First-principles data

* Li3Nd3Te2O12 (space group Ia-3d): DFT-r2SCAN unit cell volume 1992 Å³, number of atoms in the cell 160, volume per atom 12.45 Å³
* Ta3As (space group Pm-3n): BEEF-vdW volume of the conventional unit cell (8 atoms) 137.7 Å³, volume per atom 17.22 Å³
* monoclinic ZnTiNb2O8 (space group C2/c): r²SCAN+rVV10 volume of the conventional unit cell 525.6 Å³, number of formula units Z 4, volume per atom 10.95 Å³
* SrAs2SeS3 (space group P1): DFT-HSE06 unit cell volume 197.0 Å³, number of formula units Z 1
* triclinic C21H19P (space group P1): r²SCAN+rVV10 cell volume V 381.7 Å³, number of atoms in the cell 41
* orthorhombic BeCd2SeTe2 (space group Imm2): DFT-r2SCAN unit cell volume 342.6 Å³, number of atoms in the cell 12
* zircon lutetium orthovanadate: DFT-HSE06 cell volume (Z = 4) 307.4 Å³
* zinc-blende gallium phosphide (space group F-43m): SCAN unit cell volume (Z = 4) 164.1 Å³